DFT results

Q: What does WC give for Zn₄VN₄ [P-43m, no. 215] (remark: another spin order may be lower)?
A: The net magnetic moment is 0.96 μB per formula unit.

Q: What does r2SCAN meta-GGA give for TiGaAlGe [I-4m2, no. 119]?
A: The magnetic moment is 0.00 μB/formula unit.

Q: What does BLYP give for Fe₉Pt₂Pd [P4/mmm, no. 123] (remark: another spin order may be lower)?
A: The total spin moment is 25.62 μB per formula unit.

Task: estimate the DFT (PBE) result for UB₈ [R-3m, no. 166].
Answer: total spin moment per formula unit 0.00 μB

Q: What does r²SCAN+rVV10 give for Ba₂Al₂Se₅ [Pbca, no. 61]?
A: The magnetic moment is 0.00 μB per formula unit.

Task: estimate the r2SCAN meta-GGA result for CuAsP [P2₁/c, no. 14].
Answer: magnetic moment 0.00 μB/formula unit

Q: What does r2SCAN meta-GGA give for Ni₂Fe₂CoPd₂ [Pm, no. 6] (remark: another spin order may be lower)?
A: The net magnetic moment is 9.86 μB/formula unit.

Task: estimate the r²SCAN+rVV10 result for In₃PO₄ [P6₃, no. 173].
Answer: total spin moment 0.00 μB/formula unit

Q: What does r²SCAN+rVV10 give for Dy5GeSe4 [I4/m] (remark: 4f moments left out)?
A: The total magnetic moment is 0.00 μB/formula unit.

Task: estimate the HSE06 hybrid DFT result for Co₄Ag₄Cu₃Ru [Cm, no. 8] (remark: another spin order may be lower).
Answer: magnetic moment 10.01 μB per formula unit

Task: estimate the r2SCAN meta-GGA result for Ca₂Pd₂Hg [Immm, no. 71].
Answer: magnetic moment per formula unit 0.00 μB

Q: What does r2SCAN meta-GGA give for Na₄AlSi₇ON₁₁ [P3₁, no. 144]?
A: The total spin moment is 0.00 μB/formula unit.

Q: What does r²SCANh give for TlAg₇Ga₈O₁₆ [P1, no. 1]?
A: The magnetic moment is 0.00 μB/formula unit.

Q: What does HSE06 hybrid DFT give for CuHf₃V₈O₂₄ [P-1, no. 2] (remark: the magnetic order is undecided)?
A: The total magnetic moment is 5.00 μB/formula unit.

Q: What does r2SCAN meta-GGA give for Sr₂LaSi [C2/c, no. 15] (remark: the magnetic order is undecided)?
A: The net moment per formula unit is 0.14 μB.

Task: estimate the r2SCAN meta-GGA result for TmPt [P6₃/mmc, no. 194] (remark: 4f moments left out).
Answer: total magnetic moment per formula unit 0.00 μB